Calculated properties

rock-salt CaSe, Br on the Se site, at the allowed chemical potentials that minimize its formation energy; r²SCAN+rVV10 with HSE06 band edges; E_f(q = +1, E_F = E_VBM) -2.73 eV; E_f(q = 0, E_F = E_VBM) 0.19 eV